crystal, space group, functional, result
H₃Mn₂Ni₂O₈, P1, r2SCAN+rVV10, unit cell volume (15 atoms) 116.0 Å³
L12 Au₃Cu, -, WC, unit cell volume 64.13 Å³; number of formula units Z 1; volume per atom 16.03 Å³
Ti3VWC5, R3m, AM05, "unit cell volume (hexagonal axes, Z = 3) 290.4 Å³"
GaAl₂N₃ (gallium aluminum nitride), Cmc2₁, r2SCAN-L, unit cell volume 257.7 Å³; number of atoms in the cell 24; volume per atom 10.74 Å³
HfZrPtTe4S2, Cm, rVV10, unit cell volume (18 atoms) 506.0 Å³
monoclinic zirconium oxide, -, r2SCAN+rVV10, unit cell volume (12 atoms) 140.2 Å³
CHfNNb, R3m, r²SCAN, unit cell volume (hexagonal axes) 138.2 Å³; number of formula units Z 3
ZnAg intermetallic, P3̄m1, PET-OMat-S (machine-learned potential), unit cell volume (Z = 2) 66.01 Å³; volume per atom 16.50 Å³
CuMn3Cr4O12, Imm2, r²SCAN, unit cell volume 390.4 Å³; number of formula units Z 2
NbCoRuGa intermetallic, F4̄3m, r²SCAN, unit cell volume 224.2 Å³; number of formula units Z 4
AsScTe₂Th, Cmcm, r²SCAN, unit cell volume 571.4 Å³; number of atoms in the cell 20
Zr₂TiTaS₈ (zirconium titanium tantalum sulfide), P3̄m1, r2SCAN+D3(BJ), unit cell volume (12 atoms) 250.8 Å³